Calculated properties

| Formula | Symmetry | Case | Method | Result |
|---|---|---|---|---|
| ZrAgCd2 | P4/mmm | - | r2SCAN meta-GGA | average DOS within approximately ±0.2 eV of the Fermi level 0.932 states/eV per atom; Fermi-surface average of vF 3.903 10⁵ m/s; intraband plasma frequency ωp (isotropic average) 4.806 eV; free-carrier plasma energy in the ab plane 5.148 eV; unscreened plasma frequency along c 4.034 eV; orientation-averaged ρλ product 9.817 10⁻¹⁶ Ω m² |
| YVS3 | No. 62 | - | r²SCAN+SOC | vanadium orbital moment m_orb for S ∥ c -0.031 Bohr magnetons; orbital moment μL of V for b-axis magnetisation -0.030 Bohr magnetons |
| BaNiIO6 | No. 149 | - | r²SCAN shifted to the HSE06 gap | calculated absorption onset energy minus bandgap 0.14 eV; direct optical absorption onset E_onset at 10 μm⁻¹ 2.37 eV; direct-transition absorption coefficient α(589 nm) 0.00 per μm; ideal PCE at 0.5 μm absorber thickness (direct transitions only) 10.9 % |
| C10H8N6 | P21 | - | r²SCAN+rVV10 | energy above the hull (EAH) 249 meV atom⁻¹; energy of cohesion 5.12 eV per atom; volumetric mass density 1.58 g/cm^3 |
| PbTi3O7(100)/MgF2(100) | - | - | r²SCAN+rVV10 | work of separation 0.21 J m-2; smallest cross-interface atomic separation 2.16 Å; interfacial dipole energy -1.06 eV |
| Mg2CrNb2O8 | No. 15 | - | r2SCAN meta-GGA | bulk elastic modulus 140 GPa |
| Nb2Se2S | P21/m | - | r2SCAN meta-GGA | optical dielectric constant (real part, 633 nm) 10; imaginary dielectric function ε2(633 nm) 9.4 |
| ordered GaP0.5As0.5(010) | No. 11 | 9.8 Å film | DFT (PBEsol) | surface energy per unit area 0.8 J m-2 |
| Ca3WN4 | No. 31 | - | r2SCAN meta-GGA | bulk elastic modulus 86 GPa |
| FrAs2 | C2/m | - | r²SCAN+rVV10 | electron effective mass m* 0.23 mₑ |
| MgMnV4O12 | C2 | - | r²SCAN+U shifted to the HSE06 gap | long-wavelength index of refraction 2.08; optical permittivity ε_opt 4.32; refractive index at 589 nm 2.18; Δn(λ → ∞) 0.200; birefringence (λ = 589 nm) 0.241; Abbe no. 13 |
| AuInTe2 | No. 121 | holes | r²SCAN+SOC | thermopower at 600 K for a doping level of 1e+18 cm⁻³ 693 uV/K; thermopower at 600 K for a doping level of 1e+19 cm⁻³ 495 uV/K; thermopower at 600 K for a doping level of 1e+20 cm⁻³ 299 uV/K; thermopower at 600 K for a doping level of 1e+21 cm⁻³ 120 uV/K |
| GaSbSeTe2 | No. 12 | - | HSE12s | calculated minimum direct band gap 0.786 eV |
| PdSO4 | No. 15 | at 600 K | r2SCAN meta-GGA | median speed of heat-carrying phonons along the highest-κ direction 2.4 km/s; median lifetime of heat-carrying phonons along the direction of highest thermal conductivity 8.8 ps |
| Y6InAl2 | Immm | - | r2SCAN meta-GGA | CIELAB lightness L* 76; CIELAB a* 3; CIELAB b* 5; chroma C* 6 |
| MnGaTaO6 | No. 102 | - | r²SCAN+U | Pugh's ratio B/G 1.98; longitudinal elastic wave velocity (vl) 7.41 km/s; shear-wave speed cs 4.07 km/s; Debye-averaged speed of sound 4.53 km/s; Debye temperature TD 620 K; κ_min 1.8 W m-1 K-1 |